When C$_{15}$H$_{13}$NO$_7$S (P-1) is calculated with r2SCAN+rVV10, the volume is 9.7 Å³ per atom.